the study of a defect in HSE06 (on r2SCAN's structures) run on CsIn2F7 (Cmmm), point defect Sn_{In} finished: HSE06 defect acceptor level above the VBM = 5.18 eV